Computed values

With PBE+U, we obtain for the copper manganese rhodium oxide Cu3MnRhO5 (No. 10) (remark: another spin order may be lower) a magnetic moment per formula unit of 2.98 μB.
Calculations on CsSc2O2N (P-3m1) with r²SCAN+rVV10 yield a magnetic moment per formula unit of 0.00 μB.
With r2SCAN, we obtain for the lanthanum americium nitride La4AmN5 (No. 79) a magnetic moment per formula unit of 0.00 μB.
With r²SCANh, we obtain for Ba3MgSb2O9 (P63/mmc) a magnetic moment per formula unit of 0.00 μB.
With r2SCAN, we obtain for the calcium platinum germanide CaPt3Ge (No. 99) a magnetic moment per formula unit of 0.00 μB.
Calculations on NiCo5Pd2 (P3m1) with r2SCAN (remark: another spin order may be lower) yield a magnetic moment per formula unit of 10.27 μB.
Calculations on magnesium difluoride (No. 141) with HSE06 yield a magnetic moment per formula unit of 0.00 μB.
With r2SCAN, we obtain for the tantalum molybdenum rhenium nitride Ta4MoReN4 (No. 65) a magnetic moment per formula unit of 0.00 μB.